Calculated properties

With r2SCAN+D4, we obtain for WMoS8 (P-1) a D_calc of 3.95 g cm⁻³ and an E_compound − E_competing phases of 14 meV atom⁻¹. Calculations on cubic AlSb(110) with a monoclinic Nb2O5(100) overlayer with r2SCAN+rVV10 with HSE06 band edges yield a valence band offset E_v(Nb2O5) − E_v(AlSb) of -3.40 eV and a conduction band offset E_c(Nb2O5) − E_c(AlSb) of -0.846 eV.